Calculated properties

With RPBE, we obtain for the (11-3) face of monoclinic LaPd3Sb2 (C2/m, no. 12) (remark: on (11−3)) a barrier to splitting gaseous O2 in RPBE of 0.00 eV.